With r²SCAN+rVV10, we obtain for Rb2TeI2Br4 in I4/mmm a hole mass (in the ab plane) of 1.8 m_e and a hole mass (along c) of 0.53 m_e.
Calculations on electrons as charge carriers in As2SSe2 in #160 with r²SCAN with spin–orbit coupling (remark: The undoped crystal's own electrons and holes change the coefficient by 10 μV/K or more up to 10¹⁹ per cm³ at 900 K, and the second set's often at heavier doping and lower temperature too. Those values hang on the gap, and on giving electrons and holes the same relaxation time. r2SCAN usually makes a gap too narrow. HSE06 gives these bands a gap of 0.97 eV) yield a highest power factor over relaxation time (300 K) of 20 ×10¹⁰ W/(m K² s), a highest power factor over relaxation time (600 K) of 60 ×10¹⁰ W/(m K² s) and a highest power factor over relaxation time (900 K) of 100 ×10¹⁰ W/(m K² s).
With r²SCAN+rVV10 shifted to the HSE06 gap, we obtain for the bismuth indium aluminum selenide BiIn2AlSe6 in #15 a refractive index at long wavelengths of 2.82, an electronic permittivity of 7.93, a refractive index at 589 nm of 3.28, a birefringence at long wavelengths of 0.160, a birefringence at 589 nm of 0.351 and an onset of direct absorption at 1 per μm of 2.24 eV.
Calculations on FeIr8 intermetallic in #139 with r²SCAN yield a magnetic moment of 0.20 μB per atom.
Calculations on Al2GeMgN4 in #121 with vdW-DF-cx yield a volume of 11.3 Å³ per atom.
With r²SCAN with HSE06 band edges, we obtain for a vacancy on the Mg sublattice (V_Mg) in sodium magnesium nickel hydride Na2Mg2NiH6 in #62 (in equilibrium with the host's decomposition products) (remark: further charges may be stable) a formation energy with Fermi level at valence band top (charge -1) of 2.98 eV and a formation energy with Fermi level at valence band top (charge -2) of 4.35 eV.
With r²SCAN with HSE06 band edges, we obtain for NiAl/In2AsP(110) (remark: this method failed a lab check: a barrier's change between two contacts on one III–V crystal; this method failed a lab check: a barrier's change between two nitrides or other such compounds on Si or Ge) an electron barrier of -0.140 eV and a hole barrier of 0.890 eV.
Calculations on Ni2Cu3Zn4 intermetallic in #12 with r²SCAN yield a permittivity at 633 nm (ε1) of -8.9 and a permittivity at 633 nm (ε2) of 12.
Calculations on Li incorporated on the Sr sublattice (Li_Sr) in strontium gallium aluminum selenide Sr2GaAlSe5 in #36 (Wyckoff site 4a, (x, y, z) = (0, 0.12, 0), atomic chemical potentials minimizing the defect formation energy) with r²SCAN+rVV10 with HSE06 band edges (remark: further charges may be stable) yield a formation energy with Fermi level at valence band top (charge +1) of 1.02 eV, a formation energy with Fermi level at valence band top (charge 0) of 0.70 eV and a formation energy with Fermi level at valence band top (charge -1) of 1.24 eV.
Calculations on Rh13Ir3 intermetallic in #38 with r²SCAN yield a calculated band gap with spin-orbit coupling of 0.00 eV.
With r²SCAN, we obtain for spinel MnSc2Se4 (110) (top layer half a layer of Sc, then Se, from the bulk band edges) a surface ionization energy of 5.61 eV.
With HSE06 with spin–orbit coupling, we obtain for electrons in CaO2 in C2/c a Seebeck coefficient at 600 K (doping 1e+18 per cm³) of -731 μV/K, a Seebeck coefficient at 600 K (doping 1e+19 per cm³) of -533 μV/K, a Seebeck coefficient at 600 K (doping 1e+20 per cm³) of -337 μV/K and a Seebeck coefficient at 600 K (doping 1e+21 per cm³) of -153 μV/K.
Calculations on GeS4Y5 in #87 with r²SCAN yield a nearest neighbours (Y–Ge) of 2.80 Å and a nearest neighbours (Y–S) of 2.80 Å.
Calculations on SrCaPbBr6 in P42nm with r²SCAN+rVV10 yield a nearest neighbours (Ca–Br) of 2.88 Å, a nearest neighbours (Pb–Br) of 3.01 Å and a nearest neighbours (Sr–Br) of 3.02 Å.
Calculations on Fm-3m Th(100) on Fd-3m C(100) with r²SCAN+rVV10 with HSE06 band edges (remark: this method failed a lab check: a barrier's change between two metals on one substrate) yield an electron barrier of 4.14 eV and a hole barrier of 1.17 eV.
With r²SCAN, we obtain for the barium calcium tantalum oxide BaCaTa2O7 in #71 an elastic constant (C11) of 345 GPa, an elastic constant (C12) of 78.2 GPa, an elastic constant (C13) of 82.2 GPa, an elastic constant (C22) of 344 GPa, an elastic constant (C23) of 65.7 GPa and an elastic constant (C33) of 179 GPa.
With r²SCAN, we obtain for the barium gold oxide BaAu2O4 in #88 an electrons per atom (filled shells, Ba 5p) of 5.9, a band centre from the valence band top (filled shells, Ba 5p) of -10.80 eV, an electrons per atom (filled shells, Au 5d) of 8.8, a band centre from the valence band top (filled shells, Au 5d) of -3.97 eV, an electrons per atom (filled shells, O 2p) of 5.0 and a band centre from the valence band top (filled shells, O 2p) of -2.91 eV.
With r²SCAN, we obtain for the iron platinum antimonide FePtSb4 in #10 a states at the Fermi level of 0.23 per eV per atom.
With r²SCAN, we obtain for the (0001) facet of scandium indium nitride Sc2InN in #194 a surface energy of 1.61 J/m².
With r²SCAN+rVV10 shifted to the HSE06 gap, we obtain for ottemannite tin sesquisulfide a refractive index at 589 nm (along a) of 3.23, a refractive index at 589 nm (along b) of 3.29 and a refractive index at 589 nm (along c) of 3.52.
With r²SCAN+rVV10 with HSE06 band edges, we obtain for K2HgO2(001)/SnO2(100) a valence offset (film less substrate) of 2.46 eV and a conduction offset (film less substrate) of 2.89 eV.
With r²SCAN, we obtain for the nickel titanium sulfide NiTi2S4 in #12 a quadrupole coupling size (Ti) of 7.89 MHz and a highest NQR line (Ti) of 1.64 MHz.
With HSE06, we obtain for the strontium aluminum tin oxide SrAl2SnO6 in #146 a density of 5.568 g/cm³, a mean distance to the nearest neighbour of 1.951 Å, a lattice constant a of 5.215 Å, a lattice constant c of 13.53 Å and a mean distance from Al to its 6 nearest neighbours of 1.948 Å.
With r²SCAN with spin–orbit coupling, we obtain for lead iodate (Pb(IO3)2) in #14 a valence spin splitting of 0.00 meV, a valence spin splitting coefficient α of 0.00 eV Å, a conduction spin splitting of 0.00 meV and a conduction spin splitting coefficient α of 0.00 eV Å.
With r²SCAN with spin–orbit coupling, we obtain for p-type carriers in As2BaHfO8 in #12 a Seebeck coefficient at 900 K (doping 1e+18 per cm³) of 833 μV/K, a Seebeck coefficient at 900 K (doping 1e+19 per cm³) of 635 μV/K, a Seebeck coefficient at 900 K (doping 1e+20 per cm³) of 437 μV/K and a Seebeck coefficient at 900 K (doping 1e+21 per cm³) of 240 μV/K.
Calculations on Ba2ZnAs2(010)/Ba2ZnN2(001) with r²SCAN+rVV10 with HSE06 band edges yield a valence offset (film less substrate) of 0.02 eV and a conduction offset (film less substrate) of -0.05 eV.
Calculations on C8H6ClN2S2 in #4 with r²SCAN+rVV10 yield an electrons per atom (filled shells, C 2p) of 2.7, a band centre from the valence band top (filled shells, C 2p) of -5.68 eV, an electrons per atom (filled shells, H 1s) of 0.7, a band centre from the valence band top (filled shells, H 1s) of -6.15 eV, an electrons per atom (filled shells, N 2p) of 3.4 and a band centre from the valence band top (filled shells, N 2p) of -4.39 eV.
Calculations on Sc3Ir4Si4 in Immm with r²SCAN yield an interband ε2 (3 eV) of 14 and an interband ε2 (5 eV) of 9.6.
With r²SCAN, we obtain for Y2Rh5SnB2 in P4/mbm a formation energy of -0.87 eV per atom.
Calculations on Mg3Si6As8 in P4332 with r²SCAN yield an electron effective mass of 0.72 electron masses.
Calculations on the potassium mercury indium fluoride KHgInF6 in #163 with r²SCAN yield a nearest neighbours (In–F) of 2.09 Å, a nearest neighbours (Hg–F) of 2.32 Å and a nearest neighbours (K–F) of 2.67 Å.
With HSE06, we obtain for the silver bismuth oxide AgBi3O6 in #10 a calculated band gap of 1.51 eV.